Computed values

monoclinic NbMnSc2O7 (#8) by PET-OMat-S (machine-learned potential) -> cell volume 309.8 Å³, number of formula units Z 2
trigonal Sc2O (#164) by r²SCAN -> volume of the unit cell 46.20 Å³, number of formula units Z 1, volume per atom 15.40 Å³
hexagonal CuBa4Li3P4 (#194) by r²SCAN+rVV10 -> unit cell volume 592.8 Å³, number of atoms in the cell 24
monoclinic WZr5 (#12) by PET-MAD-S 1.6 (machine-learned potential) -> cell volume 265.2 Å³, number of formula units Z 2, volume per atom 22.10 Å³
Al2NP (P-3m1) by vdW-DF-cx -> volume of the unit cell (Z = 1) 47.01 Å³
cubic TcLiF6 (#225) by AM05 -> unit cell volume 484.9 Å³, number of formula units Z 4
ZnSiN2 (R3m) by PET-OMat-S (machine-learned potential) -> cell volume V (hexagonal axes) 129.2 Å³, number of formula units Z 3
Ti4AlN3 MAX phase by r²SCAN, at 300 K with vibrations -> conventional cell volume 181.9 Å³, number of formula units Z 2
SrLaO4 (Cm) by r²SCAN -> unit cell volume (12 atoms) 193.7 Å³, volume per atom 16.14 Å³
TiNbGe (Pmmn) by PET-OMAD-S (machine-learned potential) -> unit cell volume 99.26 Å³, number of formula units Z 2
thiospinel CuTi2S4 (Fd-3m) by PBE -> cell volume V 1005 Å³, number of atoms in the cell 56
trigonal Al8P2As3Sb3 (#156) by PET-MAD-S 1.6 (machine-learned potential) -> unit cell volume 394.4 Å³, number of atoms in the cell 16, volume per atom 24.65 Å³